First-principles data

compound	symmetry	theory	result
Mn1 O5 Ti2	Cmcm, no. 63	r²SCAN+U	unit cell volume (32 atoms) 379.2 Å³
SrAu3Si2	C2/m	PET-OMat-S (machine-learned potential)	cell volume V (Z = 4) 494.4 Å³
Al3 Nb2 Pt1	R-3m, no. 166	DFT (PBEsol)	cell volume V (hexagonal axes) 277.9 Å³; number of formula units Z 3
chalcopyrite MgSiN₂	I-42d, no. 122	MACE-MPA-0+D3(BJ) (machine-learned potential)	unit-cell volume 168.6 Å³; number of formula units Z 4; volume per atom 10.54 Å³